Calculated properties

| Formula | Symmetry | Method | Remark | Result |
|---|---|---|---|---|
| Fe3SSe2 | P6_3/mmc | MACE-MPA-0 (machine-learned potential) | doubtful: it relaxed to a cell whose proportions differ from the given one's by over 8% | unit cell volume 210.5 Å³; number of formula units Z 2; volume per atom 17.55 Å³ |
| LaAuOS | P4/nmm | PET-OMAD-S (machine-learned potential) | - | cell volume V (8 atoms) 145.2 Å³ |
| omeiite (OsAs2) | - | optB86b-vdW | - | volume of the conventional unit cell (6 atoms) 102.8 Å³; volume per atom 17.14 Å³ |
| LiSr2CuO4 | P4/mmm | r2SCAN+D4 | - | unit cell volume (Z = 1) 104.0 Å³ |